Simulation summary

Calculations on Ba2SnTe5 (space group Pnma) with HSE06 with spin-orbit coupling where it matters, at 300 K yield a density-of-states mass of the holes in HSE06 of 1.17 mₑ.